formula & symmetry & functional & result \\
\hline
Ga1 Ir1 Zr1 & P$\bar{6}$2m & r2SCAN meta-GGA & field gradient Vzz (Zr) 3.40 ×10²¹ V/m²; field gradient's asymmetry (Zr) 0.50; quadrupole coupling size (Zr) 14.5 MHz; highest NQR line (Zr) 4.16 MHz; field gradient Vzz (Ga) 3.28 ×10²¹ V/m²; field gradient's asymmetry (Ga) 0.17 \\
Han blue (BaCuSi$_{4}$O$_{10}$) & - & r2SCAN meta-GGA & site moments (Cu) 0.71 μB \\